First-principles data

| compound | space group | case | method | remark | result | expt. |
|---|---|---|---|---|---|---|
| Rb3OsO5 | Cmcm, orthorhombic | - | r2SCAN | - | distance to the next valence band of its spin 0.00 eV | - |
| Ca5LaIn4 | P4/mmm, tetragonal | - | r2SCAN | - | plasma frequency 3.95 eV; rms Fermi velocity 5.09 ×10⁵ m/s; resistivity times mean free path 19.1 ×10⁻¹⁶ Ω m²; lowest plasma frequency 1.64 eV; highest plasma frequency 4.69 eV; resistivity times mean free path along best axis 14.1 ×10⁻¹⁶ Ω m² | - |
| Sr2MgAu4Ga3 | P-4m2, tetragonal | - | r2SCAN | - | quadrupole coupling size (Mg) 2.27 MHz; highest NQR line (Mg) 0.680 MHz | - |
| Mo3Ir | Pm-3n, cubic | - | r2SCAN | - | bulk modulus 299 GPa | - |
| AlB2N3 | P3m1 | at 1.5 GPa | r2SCAN | - | lattice constant a 2.747 Å; lattice constant c 6.753 Å; density 3.409 g/cm³; mean distance to the nearest neighbour 1.590 Å; shortest distance from B to its first shell of neighbours 1.520 Å; longest distance from B to its first shell of neighbours 1.673 Å | - |
| Ni3ZnO7 | R-3, rhombohedral | sulfur-on-oxygen substitution (next to 3 Ni), 1 in every 28 substituted | HSE06 | - | lattice constant a 7.379 Å; lattice constant c 14.31 Å; mean distance from the doped site to its 3 nearest neighbours 2.145 Å; change in volume per atom 1.153 % | - |
| SnNb3S6 | P63/mcm | - | HSE06 | - | computed band gap with spin-orbit coupling 0.00 eV | - |
| cubic Al(100)/orthorhombic InGaN2(100) [wurtzite (11-20)] junction | - | - | r²SCAN+rVV10 | - | shortest distance across 1.89 Å; interface dipole 0.716 eV | - |
| SnGe4S2Se3 | R3m | (11-20) surface, 5.9 Å film | HISS | doubtful: the cells may differ in a second way, such as a distortion that only some of them made, so their differences needn't come from the stated change | computed smallest direct gap 1.073 eV | - |
| Pt3Sn4 | R-3m | - | r2SCAN | - | superconducting temperature at other mu star (0.10) 0.58 K; superconducting temperature at other mu star (0.16) 0.12 K | - |
| YHfPt4Si2 | Amm2, orthorhombic | - | r2SCAN | - | electrons per atom (filled shells, Si 3p) 2.9; band centre from the Fermi level (filled shells, Si 3p) -4.75 eV | - |
| Lu2IrIn | Fm-3m | (110) surface | r2SCAN | - | surface energy 1.03 J/m2 | - |
| Mn3Si | Pm-3m, cubic | - | LDA | doubtful: it includes the strain energy of another functional's geometry | formation energy -0.09 eV/atom | Mn3Si (Fm-3m): formation enthalpy -114 kJ/mol (298 K) |
| SrNiC | P4/nmm, tetragonal | - | r²SCAN+rVV10 | - | plasma frequency 3.70 eV; rms Fermi velocity 4.55 ×10⁵ m/s; resistivity times mean free path 16.5 ×10⁻¹⁶ Ω m²; lowest plasma frequency 1.36 eV; highest plasma frequency 4.43 eV; resistivity times mean free path along best axis 11.5 ×10⁻¹⁶ Ω m² | - |
| Tb4GaSbS9 | Aea2, orthorhombic | - | r²SCAN+D4 | 4f levels left out | computed band gap 2.59 eV | band gap 2.44 eV (orthorhombic) |
| NdOsSi3 | I4mm, tetragonal | - | r2SCAN | - | vibrational free energy (50 K) 40 meV/atom; vibrational free energy (100 K) 37 meV/atom; vibrational free energy (200 K) 21 meV/atom; vibrational free energy (298 K) -4 meV/atom; vibrational free energy (600 K) -124 meV/atom; vibrational free energy (1000 K) -341 meV/atom | - |
| Mg2Pt5B | I4mm | - | PBEsol with spin–orbit coupling | - | superconducting temperature at other mu star (0.10) 0.00 K; superconducting temperature at other mu star (0.16) 0.00 K | - |
| MgZrSe3 | P2_1/m, monoclinic | - | r²SCAN+rVV10 | - | shear modulus 26.5 GPa; Young's modulus 67.3 GPa; Poisson ratio 0.27; density 4.87 g/cm³; hydrostatic bulk modulus 47.9 GPa; universal anisotropy index 0.83 | - |
| MgCN2 | P63/mmc | (10-11) surface, ending in half a plane of Mg over N | r2SCAN | - | outer atoms move out from slab middle (Mg) -0.44 Å | - |
| Rb3Cu2CdCl9 | P-3m1 | - | r²SCAN+rVV10 | - | nearest neighbours (Cu–Cl) 2.41 Å; nearest neighbours (Cd–Cl) 2.58 Å; nearest neighbours (Rb–Cl) 3.46 Å | - |
| HfMoO4 | I4_1/amd, tetragonal | (110) surface plane, 3.5-Å-thick slab | PBEsol | - | surface ionization energy 3.38 eV | - |
| Zn2TaN3 | Cmc2_1, orthorhombic | - | rev-vdW-DF2 | - | formation energy -0.61 eV/atom | - |
| Rb3LaU2S6 | C2/m, monoclinic | - | r²SCAN+rVV10 | - | magnetic moment 0.50 μB/atom | - |
| DyBi2O4I | P4/mmm, tetragonal | tin-on-bismuth substitution | HSE06 | 4f levels left out | transition level above valence band (+1/0) 0.82 eV; transition level below conduction band (+1/0) 1.35 eV; transition level above valence band (0/-1) 1.17 eV; transition level below conduction band (0/-1) 1.00 eV | - |
| CoNi2Pt6 | P-1, triclinic | - | r2SCAN | - | field gradient Vzz (Co) -3.77 ×10²¹ V/m²; field gradient's asymmetry (Co) 0.37; quadrupole coupling size (Co) 38.3 MHz; highest NQR line (Co) 8.08 MHz; field gradient Vzz (Ni) 2.55 ×10²¹ V/m²; field gradient's asymmetry (Ni) 0.78 | - |
| AgMg(110) bonded to CoSi(110) | - | - | r²SCAN+rVV10 | - | work of separation 2.18 J/m²; work of adhesion (at most twice the metal's surface energy) 2.18 J/m²; contact angle 0 degrees; spacing 1.74 Å | - |
| Au2MnGeS4 | I-4, tetragonal | - | PBEsol | - | highest zone-centre vibration of the computed cell 363.5 cm⁻¹; largest spin moment on one atom 3.928 μB | - |
| pseudobrookite Fe2TiO5 | - | - | Meep, on r²SCAN+U with the gap of HSE06 | - | wire-grid extinction ratio at 365 nm 0.5 dB; wire-grid transmittance at 365 nm 96 % | - |
| Fm-3m ZrN(100) on Ia-3 La2O3(110) | - | - | r²SCAN+rVV10 | - | shortest distance across 2.15 Å; interface dipole 1.45 eV | - |
| Mg3Ni4Al2 | P-3m1 | - | r2SCAN | - | bulk modulus 110 GPa | - |
| CsTmZnSe3 | Cmcm | at 600 K | r²SCAN+rVV10 | - | lattice thermal conductivity 0.81 W/(m K); isotopically pure lattice thermal conductivity 0.81 W/(m K); lattice thermal conductivity in 100 nm grains 0.70 W/(m K); lattice thermal diffusivity 0.57 mm²/s; isochoric heat capacity 1.42 MJ/(m³ K); heat capacity weighted anharmonic linewidth percent of frequency 4.2 | - |
| Na4LiReO6 | C2/m, monoclinic | - | r2SCAN | - | electron mass (at 16° from the normal to the bc plane) 1.8 m_e; electron mass (along b) 2.0 m_e; electron mass (at 16° from c) 3.2 m_e | - |